r2SCAN predicts that CaTi5O11 [Pnma] has a ρ_calc of 3.75 g cm⁻³, an energy above the lowest-energy combination of other phases of 1 meV per atom and an atomization energy per atom of 6.70 eV atom⁻¹.

r2SCAN+rVV10 gives Sr3B2S6 [C2/c] a ρ_calc of 3.13 g cm⁻³, an energy above the lowest-energy combination of other phases of -10 meV per atom and an atomization energy per atom of 4.98 eV atom⁻¹.

r2SCAN+U predicts that VMo3O6 [R3] has a ρ_calc of 6.25 g cm⁻³ and an energy above the lowest-energy combination of other phases of 11 meV per atom.

r2SCAN predicts that CeSc2In9(BO3)12 [P3] has a ρ_calc of 5.12 g cm⁻³, an energy above the lowest-energy combination of other phases of 4 meV per atom and an atomization energy per atom of 6.03 eV atom⁻¹.

As measured, ZnMoO4 (P-1) has a density of 4.34 g/cm³. r2SCAN predicts that beta-zinc molybdenum oxide has a ρ_calc of 5.72 g cm⁻³, an energy above the lowest-energy combination of other phases of -28 meV per atom and an atomization energy per atom of 5.04 eV atom⁻¹.

r2SCAN predicts that YGaO3 [R-3c] has a ρ_calc of 6.26 g cm⁻³.

r2SCAN+rVV10 predicts that Ag3RuCl6 [P2/m] has a ρ_calc of 5.05 g cm⁻³, an energy above the lowest-energy combination of other phases of 16 meV per atom, an atomization energy per atom of 3.12 eV atom⁻¹ and a density of states at the Fermi energy of 0.27 per eV per atom.

r2SCAN predicts that Cs4LiSnWO3F9 [R3m] has a ρ_calc of 5.04 g cm⁻³ and an atomization energy per atom of 4.55 eV atom⁻¹.

vdW-DF3-opt2 predicts that Cu2Sn [P4/nmm] has a ρ_calc of 8.53 g cm⁻³, an energy above the lowest-energy combination of other phases of 21 meV per atom and a density of states at the Fermi energy of 0.32 per eV per atom.

Measurements on Cu3P (Cu3As type, hexagonal) find a density of 7.15 g/cm³. r2SCAN+rVV10 gives tricopper phosphide [I-4] a ρ_calc of 7.46 g cm⁻³, an atomization energy per atom of 4.03 eV atom⁻¹ and a density of states at the Fermi energy of 0.27 per eV per atom.

r2SCAN gives L12 TaRh3 a ρ_calc of 14.10 g cm⁻³, an energy above the lowest-energy combination of other phases of -104 meV per atom, an atomization energy per atom of 6.72 eV atom⁻¹ and a density of states at the Fermi energy of 0.47 per eV per atom.

r2SCAN+rVV10 predicts that amorphous Ge28As15Se57 (remark: a learned potential made the glass) has a volumetric mass density of 4.328 g cm⁻³, a Young modulus of 19.548 GPa, a mean coordination number of 2.707, an average bond length d_avg of 2.408 angstrom and a formation energy relative to the pure elements of -0.139 eV atom⁻¹.

r2SCAN predicts that amorphous Co0.7B0.3 (remark: a learned potential made the glass) has a density d of 8.08 g cm⁻³.

r2SCAN+U gives La4MgMo2O12 [P-1] a ρ_calc of 6.66 g cm⁻³ and an energy above the lowest-energy combination of other phases of 21 meV per atom.

r2SCAN+rVV10 gives amorphous Ge13Se29Si23Te35 (remark: a learned potential made the glass) a volumetric mass density of 4.160 g cm⁻³, a Young modulus of 16.245 GPa, a mean coordination number of 2.703, an average bond length d_avg of 2.469 angstrom and a formation energy relative to the pure elements of -0.138 eV atom⁻¹.

r2SCAN+rVV10 gives amorphous AlSiOxNy (Al:Si = 65:35, O:N = 82:18) (remark: a learned potential made the glass) a density d of 2.98 g cm⁻³.